Task: estimate the r²SCAN+rVV10 result for CaPb4Se5 in I4/mmm.
Answer: total spin moment 0.00 μB per formula unit

Task: estimate the r2SCAN meta-GGA result for Ba2HgO3 in R-3m, No. 166.
Answer: magnetic moment 0.00 μB/formula unit

Q: What does r²SCANh give for HgTiO3 (mercury titanate) in R-3, No. 148?
A: The net magnetic moment is 0.00 μB/formula unit.

Q: What does r2SCAN meta-GGA give for Ca5Mg in P-62m, No. 189?
A: The magnetic moment per formula unit is 0.16 μB.